Computed values

We ran LDA on RbCs$_2$As [Fm$\bar{3}$m] and found that its cell volume is 598.1 Å³, its number of atoms in the cell is 16 and its volume per atom is 37.38 Å³.
We ran r2SCAN on ScHfN$_2$ [R$\bar{3}$m] and found that its cell volume (hexagonal axes, 12 atoms) is 137.6 Å³.
When SrBaNH [R3m] is calculated with HSE06, the cell volume (hexagonal axes, 12 atoms) is 261.2 Å³.
When Zn$_3$CdO$_4$ [P$\bar{4}$3m] is calculated with revPBE, the cell volume is 109.5 Å³, the number of formula units Z is 1 and the volume per atom is 13.69 Å³.